Calculated properties

Within the study of adsorption in HSE06 (starting from r2SCAN's structures), Y₃GaO₆(110) (Cmc2₁) (remark: at this coverage) is found to have a HSE06 adsorption energy of H of 1.10 eV.